First-principles data

1. Zn₅SeS₄ [I-4]: DFT-r2SCAN cell volume V 403.2 Å³, number of atoms in the cell 20
2. FePt3 [P4/mmm]: r2SCAN-L cell volume V (4 atoms) 59.72 Å³
3. Ba₂HfZrF₁₂ [C222]: DFT-PBEsol cell volume V 469.0 Å³, number of formula units Z 2
4. HfAgPtPd [Pmmm]: SevenNet-l3i5 (machine-learned potential) (remark: doubtful: it relaxed to a cell whose proportions differ from the given one's by over 8%) cell volume V (4 atoms) 68.20 Å³, volume per atom 17.05 Å³